Formula	Symmetry	System	Functional	Remark	Result
InIr₂Ti₆	#12	-	r2SCAN meta-GGA	-	energy above the ground-state hull 76 meV atom⁻¹; cohesive energy per atom 5.49 eV atom⁻¹; DOS(E_F) 0.69 per eV per atom; γ_band 14.67 mJ/(mol K²); theoretical density 8.91 g cm⁻³; E_form (SOC) -0.519 eV atom⁻¹
SnAu₃Sr₂Ge₄	#115	-	r2SCAN meta-GGA	-	energy above the ground-state hull 60 meV atom⁻¹; cohesive energy per atom 3.71 eV atom⁻¹; DOS(E_F) 0.31 per eV per atom; γ_band 7.2 mJ/(mol K²); theoretical density 8.68 g cm⁻³; E_form (SOC) -0.460 eV atom⁻¹
Fe₂LaAsN	#63	-	PBEsol+DMFT	-	electronic specific heat coefficient C_el/T 13.280 mJ/(mol K²)
Fe₂Ru₂V₃	-	(0001) surface slab, thickness ≈ 12 Å, indices referred to the ordered cell, Ni substituted for the outermost Fe	PBEsol+DMFT	-	electronic specific heat coefficient C_el/T 14.896 mJ/(mol K²)
Zn₄Ag₃Pt	#123	-	r2SCAN meta-GGA	-	energy above the ground-state hull 57 meV atom⁻¹; cohesive energy per atom 2.70 eV atom⁻¹; DOS(E_F) 0.24 per eV per atom; γ_band 4.48 mJ/(mol K²); theoretical density 10.66 g cm⁻³; E_form (SOC) -0.171 eV atom⁻¹
Nb₂HfAs	#63	-	r2SCAN meta-GGA	-	energy above the ground-state hull 42 meV atom⁻¹; cohesive energy per atom 6.15 eV atom⁻¹; DOS(E_F) 0.43 per eV per atom; γ_band 4.08 mJ/(mol K²); theoretical density 9.94 g cm⁻³; E_form (SOC) -0.626 eV atom⁻¹
RhRuV	#194	-	r2SCAN meta-GGA	-	energy above the ground-state hull 37 meV atom⁻¹; cohesive energy per atom 5.79 eV atom⁻¹; DOS(E_F) 0.57 per eV per atom; γ_band 4.05 mJ/(mol K²); theoretical density 10.48 g cm⁻³
NiAl with Pt on 5 of 10 Ni sites	-	-	r2SCAN meta-GGA	it fails the test of stability	volume change on formation from the elements -8.57 %; enthalpy of formation from the elements -0.836 eV/atom; energy with respect to the most stable combination of other phases 0.057 eV/atom